* Mo1 Se1 Te1 (space group R3m): r²SCAN and r²SCAN+rVV10 (remark: signs depend on the cell's orientation) ions' part of the Pockels coefficient (r33) 0.82 pm/V, ions' part of the Pockels coefficient (r51) 0.14 pm/V, ions' part of the Pockels coefficient (r13) 0.15 pm/V, ions' part of the Pockels coefficient (r22) 0.09 pm/V
* SrAu2SiSe4 (space group I222): r²SCAN and r²SCAN+rVV10 (remark: signs depend on the cell's orientation) ions' part of the Pockels coefficient (r41) 3.78 pm/V, ions' part of the Pockels coefficient (r52) 0.14 pm/V, ions' part of the Pockels coefficient (r63) -0.59 pm/V
* Sc2P3N7 (space group P-421m): DFT-r2SCAN (remark: signs depend on the cell's orientation) ions' part of the Pockels coefficient (r63) 0.14 pm/V, ions' part of the Pockels coefficient (r41) -0.20 pm/V
* Ba1 Ga2 O4 (space group Cmc21): DFT-r2SCAN (remark: signs depend on the cell's orientation) ions' part of the Pockels coefficient (r42) 1.20 pm/V, ions' part of the Pockels coefficient (r23) 1.16 pm/V, ions' part of the Pockels coefficient (r33) -0.93 pm/V, ions' part of the Pockels coefficient (r13) 0.41 pm/V, ions' part of the Pockels coefficient (r51) 0.38 pm/V
* ordered Sn0.25Ge0.75S (space group Pm): r²SCAN and r²SCAN+rVV10 (remark: signs depend on the cell's orientation) ions' part of the Pockels coefficient (r33) 3.27 pm/V, ions' part of the Pockels coefficient (r13) 0.79 pm/V, ions' part of the Pockels coefficient (r11) 2.06 pm/V, ions' part of the Pockels coefficient (r51) 0.46 pm/V, ions' part of the Pockels coefficient (r62) 0.57 pm/V, ions' part of the Pockels coefficient (r53) 0.38 pm/V
* Bi1 In1 Se3 (space group R3m): r²SCAN and r²SCAN+rVV10 (remark: signs depend on the cell's orientation) ions' part of the Pockels coefficient (r33) -3.56 pm/V, ions' part of the Pockels coefficient (r22) 3.41 pm/V, ions' part of the Pockels coefficient (r51) 2.78 pm/V, ions' part of the Pockels coefficient (r13) 0.57 pm/V
* CaCu2SnS4 (space group I-42m): DFT-r2SCAN (remark: signs depend on the cell's orientation) ions' part of the Pockels coefficient (r41) 2.78 pm/V, ions' part of the Pockels coefficient (r63) -0.35 pm/V
* Ga4SnS7 (space group Pc): DFT-r2SCAN (remark: signs depend on the cell's orientation) ions' part of the Pockels coefficient (r33) -9.72 pm/V, ions' part of the Pockels coefficient (r23) 1.81 pm/V, ions' part of the Pockels coefficient (r31) -2.30 pm/V, ions' part of the Pockels coefficient (r51) 1.81 pm/V, ions' part of the Pockels coefficient (r11) 1.65 pm/V, ions' part of the Pockels coefficient (r13) 0.72 pm/V
* ZrNiSn half-Heusler: DFT-r2SCAN (remark: signs depend on the cell's orientation) ions' part of the Pockels coefficient (r41) -0.54 pm/V
* Na2HPO3·5H2O (space group Pmn21): r²SCAN and r²SCAN+rVV10 (remark: signs depend on the cell's orientation) ions' part of the Pockels coefficient (r23) 0.40 pm/V, ions' part of the Pockels coefficient (r13) -0.21 pm/V, ions' part of the Pockels coefficient (r51) -0.18 pm/V, ions' part of the Pockels coefficient (r42) 0.22 pm/V, ions' part of the Pockels coefficient (r33) 0.01 pm/V
* As1 Cd1 P1 Si1 (space group I212121): DFT-r2SCAN (remark: signs depend on the cell's orientation) ions' part of the Pockels coefficient (r63) 0.08 pm/V, ions' part of the Pockels coefficient (r41) -0.02 pm/V, ions' part of the Pockels coefficient (r52) -0.17 pm/V
* Ag1 Mg1 O4 P1 (space group I-4): DFT-r2SCAN (remark: signs depend on the cell's orientation) ions' part of the Pockels coefficient (r13) 2.54 pm/V, ions' part of the Pockels coefficient (r51) 1.79 pm/V, ions' part of the Pockels coefficient (r63) -0.72 pm/V, ions' part of the Pockels coefficient (r41) -0.59 pm/V
* Be2 Cu1 Ga1 S4 (space group I-42m): DFT-r2SCAN (remark: signs depend on the cell's orientation) ions' part of the Pockels coefficient (r41) -0.21 pm/V, ions' part of the Pockels coefficient (r63) -0.17 pm/V
* ordered Ga0.5Al0.5As0.5P0.5 (space group R3m): DFT-r2SCAN (remark: signs depend on the cell's orientation) ions' part of the Pockels coefficient (r22) 0.54 pm/V, ions' part of the Pockels coefficient (r33) -0.68 pm/V, ions' part of the Pockels coefficient (r13) 0.28 pm/V, ions' part of the Pockels coefficient (r51) 0.37 pm/V
* half-Heusler VRuSb (space group F-43m): DFT-r2SCAN (remark: signs depend on the cell's orientation) ions' part of the Pockels coefficient (r41) -0.84 pm/V
* Ag1 In1 La2 S5 (space group Cmc21): DFT-r2SCAN (remark: signs depend on the cell's orientation) ions' part of the Pockels coefficient (r51) -1.00 pm/V, ions' part of the Pockels coefficient (r23) -1.24 pm/V, ions' part of the Pockels coefficient (r13) -0.40 pm/V, ions' part of the Pockels coefficient (r33) 0.16 pm/V, ions' part of the Pockels coefficient (r42) -0.22 pm/V